{"compound": "Li5Ta2S7", "space_group": "Cm", "system": "no spin", "method": "r²SCAN", "mass density [g cm⁻³]": 4.07, "cohesive energy E_c [eV/atom]": 4.47, "DOS at E_F [per eV per atom]": 0.098}